PET-MAD-S 1.6 (machine-learned potential) run on Cs2PdCdBr6 (space group I4/mmm, no. 139) finished: conventional cell volume = 665.4 Å³, number of atoms in the cell = 20, volume per atom = 33.27 Å³
DFT (PBE) run on TbMnB4 (space group Pbam, no. 55) finished: unit cell volume (24 atoms) = 231.6 Å³